Calculated properties

PBEsol predicts that V3P (Pm-3n, no. 223) has a volume of the unit cell of 95.39 Å³ and a number of formula units Z of 2.